crystal; symmetry; method; result
NaNbO(SeO3)2; Cmc21; r²SCAN+rVV10; "∂Eg/∂p -50.7 meV/GPa; calculated band-gap deformation potential dE_g/d ln V 1.88 eV; calculated rate of change of the minimum vertical gap with the natural logarithm of volume 1.69 eV; bulk modulus under hydrostatic loading 37.1 GPa"
MgNi2O4 (magnesium nickel oxide); I4_1/a; r²SCAN+U; "∂Eg/∂p 5.8 meV/GPa; calculated band-gap deformation potential dE_g/d ln V -1.02 eV; calculated rate of change of the minimum vertical gap with the natural logarithm of volume -1.43 eV; volume scaling exponent of the magnetic moment 0.99; bulk modulus under hydrostatic loading 177 GPa"
WO2F2; Cmcm; r²SCAN+rVV10; "∂Eg/∂p -26.1 meV/GPa; calculated band-gap deformation potential dE_g/d ln V 0.95 eV; calculated rate of change of the minimum vertical gap with the natural logarithm of volume 0.91 eV; bulk modulus under hydrostatic loading 36.2 GPa"
Ge3Si13; P1; r²SCAN; "∂Eg/∂p -17.5 meV/GPa; calculated band-gap deformation potential dE_g/d ln V 1.62 eV; calculated rate of change of the minimum vertical gap with the natural logarithm of volume 1.71 eV; bulk modulus under hydrostatic loading 92.4 GPa"
C4H6N6O3; C2/c; r²SCAN+rVV10; "∂Eg/∂p 20.0 meV/GPa; calculated band-gap deformation potential dE_g/d ln V -0.30 eV; calculated rate of change of the minimum vertical gap with the natural logarithm of volume -0.28 eV; bulk modulus under hydrostatic loading 14.9 GPa"
BaP2O6; P2_12_12_1; r²SCAN; "∂Eg/∂p 70.3 meV/GPa; calculated band-gap deformation potential dE_g/d ln V -3.29 eV; calculated rate of change of the minimum vertical gap with the natural logarithm of volume -3.29 eV; bulk modulus under hydrostatic loading 46.8 GPa"
C6H2N2S2; P-1; r²SCAN+rVV10; "∂Eg/∂p -112 meV/GPa; calculated band-gap deformation potential dE_g/d ln V 1.52 eV; calculated rate of change of the minimum vertical gap with the natural logarithm of volume 1.48 eV; bulk modulus under hydrostatic loading 13.5 GPa"
C22H20N2O8; P-1; r²SCAN+rVV10; "∂Eg/∂p -70.1 meV/GPa; calculated band-gap deformation potential dE_g/d ln V 1.08 eV; calculated rate of change of the minimum vertical gap with the natural logarithm of volume 1.10 eV; bulk modulus under hydrostatic loading 15.4 GPa"